## RhSrSi (P4/nmm)
r2SCAN+rVV10 results
conventional cell volume: 145.6 Å³
number of formula units Z: 2
volume per atom: 24.27 Å³

## Ag₂IrBa₄ (C2/m)
DFT (r2SCAN) results
unit cell volume: 544.3 Å³
number of formula units Z: 2

## V₁₁IrTi₅CrSr₆O₄₈ (P1)
DFT (r2SCAN) results
unit cell volume: 1027 Å³
number of atoms in the cell: 72

## Ti₃Si (Pm3̄n)
r2SCAN+rVV10 results
unit cell volume (8 atoms): 123.0 Å³

## CoSbAs (P2₁/c)
DFT (r2SCAN) results
volume of the conventional unit cell: 210.8 Å³
number of atoms in the cell: 12
volume per atom: 17.57 Å³

## AgW (Cmmm)
DFT (PBEsol) results
cell volume V (Z = 2): 64.36 Å³

## RhSiSe (P2₁/c)
r2SCAN+rVV10 results
unit cell volume (12 atoms): 204.0 Å³

## SnMoS₂Se₂ (P6̄m2)
DFT (LDA) results
remark: doubtful: it relaxed to a cell whose proportions differ from the given one's by over 8%
cell volume V: 121.4 Å³
number of atoms in the cell: 6

## LiMgAs (F-43m)
r2SCAN+rVV10 results
cell volume V: 232.3 Å³
number of atoms in the cell: 12

## SnGe₃S₄Se₄ (P222)
DFT (LDA) results
conventional cell volume: 304.2 Å³
number of atoms in the cell: 12
volume per atom: 25.35 Å³

## PdAgSbTe₃ (Pnma)
r2SCAN+rVV10 results
volume of the unit cell: 637.9 Å³
number of atoms in the cell: 24

## PbAg₂S₃ (Cmc2₁)
DFT (LDA) results
unit cell volume (Z = 4): 577.0 Å³

## OsPAs (Pmn2₁)
PET-MAD-S 1.6 (machine-learned potential) results
unit-cell volume: 96.15 Å³
number of atoms in the cell: 6
volume per atom: 16.03 Å³

## C15 YIr2 (Fd-3m)
DFT (r2SCAN) results
cell volume V: 428.5 Å³
number of atoms in the cell: 24

## Co₂PdIrSi₂ (P4mm)
r2SCAN+rVV10 results
cell volume V: 74.07 Å³
number of formula units Z: 1

## SnAg₅Mg₄ (P4/mmm)
DFT (r2SCAN) results
conventional cell volume (Z = 1): 187.1 Å³

## ZrSc₂Na₂S₆ (C2/m)
DFT (r2SCAN) results
unit cell volume: 482.2 Å³
number of formula units Z: 2

## Au₂Ba₄S₄BrCl (P2/m)
DFT (PBEsol) results
remark: doubtful: the cells may differ in a second way, such as a distortion that only some of them made, so their differences needn't come from the stated change
volume of the unit cell (12 atoms): 390.7 Å³
volume per atom: 32.56 Å³

## L12 PtPd₃
SevenNet-l3i5 (machine-learned potential) results
unit-cell volume (4 atoms): 61.85 Å³

## VNb (Cmmm)
DFT (PBEsol) results
cell volume: 61.35 Å³
number of atoms in the cell: 4

## In₂PdNi (P4/mmm)
DFT (r2SCAN) results
unit cell volume (Z = 1): 65.79 Å³
volume per atom: 16.45 Å³

## Sn₂PbS₆ (P3̄1m)
r2SCAN+rVV10 results
conventional cell volume: 212.0 Å³
number of atoms in the cell: 9

## Au3Si (Pmmm)
DFT (r2SCAN) results
cell volume (4 atoms): 68.64 Å³
volume per atom: 17.16 Å³

## NiMnC₂O₆ (R3̄)
PET-OMat-S (machine-learned potential) results
unit cell volume (hexagonal axes, 30 atoms): 301.0 Å³